## C$_2$H$_{12}$Ga$_2$N$_2$ in P2$_1$/c, #14, +2.25% shear, axes [001] and [010]
r²SCAN+D3(BJ) results
calculated E$_g$^dir: 5.257 eV

## Ag$_4$CaPd in F-43m, #216
HSE06 hybrid DFT results
Poisson's ratio (Voigt–Reuss–Hill average): 0.325
longitudinal sound speed in the polycrystalline material: 3.768 km s⁻¹
v$_t$ (polycrystal): 1.921 km s⁻¹
Debye temperature from elastic wave velocities: 237.2 K

## Pd(110)/InGaZnO$_4$(11-20) junction
r²SCAN+rVV10 results
remark: this method failed a lab check: work of separation
work of separation: 1.87 J/m²

## Nb2Ru3Al in Cmmm
DFT (PBEsol) results
electronic density of states near the Fermi level (within about 0.2 eV): 0.605 states/eV per atom
Voigt–Reuss–Hill shear modulus: 96.68 GPa
E$_{Hill}$: 256.7 GPa
Drude ħω_p (rms average over x, y and z): 3.853 eV
direction-averaged resistivity scaling figure of merit (ρ$_{0λ}$): 13.98 10⁻¹⁶ Ω m²
Poisson's ratio (Voigt–Reuss–Hill average): 0.327

## KS$_2$Sc in R-3m, #166
r²SCAN+rVV10, without spin-orbit coupling, over all directions results
electron effective mass m*: 0.73 m_0

## Eu4Hf13N21 in C2/m, neutral N vacancy, N-rich
r2SCAN meta-GGA results
formation energy E$_f$: 0.5 eV

## CdN$_3$O$_6$Tl in R3, #146, interstitial cadmium
r²SCAN with HSE06 band edges results
remark: further charges may be stable
no. of unpaired electrons for defect charge +2: 0.00
no. of unpaired electrons for defect charge +1: 1
no. of unpaired electrons for defect charge 0: 0.00

## HfSi$_6$TaV in P2, #3, scandium replacing tantalum, 1 of 4 replaced
r2SCAN meta-GGA results
a: 4.741 Å
b-axis length: 6.586 Å
lattice parameter c: 4.788 Å
doped-site bond distance d$_{avg}$, averaged over the 10 nearest neighbours: 2.729 Å
change in average atomic volume: 0.978 %